Formula  Space group  System  Theory  Remark  Result  observed
In₂AlP₂As  I4̄m2, No. 119  -  DFT (PBEsol)  doubtful  one-third of the trace of the high-frequency dielectric tensor 11.23; long-wavelength refractive index n∞ averaged over polarisation directions 3.351  -
K₄H₃I  Pm3̄m, No. 221  -  DFT (LDA)  -  one-third of the trace of the high-frequency dielectric tensor 2.960; long-wavelength refractive index n∞ averaged over polarisation directions 1.720; signed birefringence (nε − nω) 0.000  -
B1 potassium hydride  -  -  DFT (PBE)  -  one-third of the trace of the high-frequency dielectric tensor 2.724; long-wavelength refractive index n∞ averaged over polarisation directions 1.650; signed birefringence (nε − nω) 0.000  refractive index = 1.453 (cubic, at 589 nm)
HfSiC₂  R3m, No. 160  -  DFT (PBEsol)  doubtful  one-third of the trace of the high-frequency dielectric tensor 12.20; long-wavelength refractive index n∞ averaged over polarisation directions 3.493  -
Hf3ZrO8  P-42m  +1% biaxial strain in the (001) plane  DFT (PBEsol)  -  one-third of the trace of the high-frequency dielectric tensor 5.263; long-wavelength refractive index n∞ averaged over polarisation directions 2.294; signed birefringence (nε − nω) -0.131  -
AlGa₂As₃  Imm2, No. 44  +1.6% uniaxial strain along [010]  DFT (PBE)  doubtful  one-third of the trace of the high-frequency dielectric tensor 13.82; long-wavelength refractive index n∞ averaged over polarisation directions 3.717  -
Ca4Se3O  Pm-3m  -  DFT (PBEsol)  -  one-third of the trace of the high-frequency dielectric tensor 5.587; long-wavelength refractive index n∞ averaged over polarisation directions 2.364; signed birefringence (nε − nω) 0.000  -
tetragonal hafnium(IV) oxide  -  -0.8% biaxial strain in the (001) plane  DFT (PBEsol)  -  one-third of the trace of the high-frequency dielectric tensor 5.129  unstrained HfO2 (phase not stated): electronic permittivity = 4 (refractive index squared)
AlGa₃In₂P₆  P3m1, No. 156  -  DFT (PBEsol)  doubtful  one-third of the trace of the high-frequency dielectric tensor 10.58; long-wavelength refractive index n∞ averaged over polarisation directions 3.252  -
Ba₄Se₃O  Pm3̄m, No. 221  -  DFT (PBE)  -  one-third of the trace of the high-frequency dielectric tensor 5.177; long-wavelength refractive index n∞ averaged over polarisation directions 2.275; signed birefringence (nε − nω) 0.000  -
half-Heusler SnCoV  F4̄3m, No. 216  -  DFT (PBEsol)  doubtful  one-third of the trace of the high-frequency dielectric tensor 31.25; lattice thermal conductivity at room temperature, averaged over x, y and z 17.02 W/m-K; mean κ_lat of the monoisotopic crystal at room temperature 17.61 W/m-K; long-wavelength refractive index n∞ averaged over polarisation directions 5.590  -
AlInCu₂O₄  R3̄m, No. 166  -  DFT (PBEsol)  doubtful  one-third of the trace of the high-frequency dielectric tensor 5.556; lattice thermal conductivity at room temperature, averaged over x, y and z 12.98 W/m-K; κ_lat ⊥ c at room temperature 11.97 W/m-K; lattice thermal conductivity in the c direction at room temperature 15.00 W/m-K; mean κ_lat of the monoisotopic crystal at room temperature 13.14 W/m-K; long-wavelength refractive index n∞ averaged over polarisation directions 2.357  -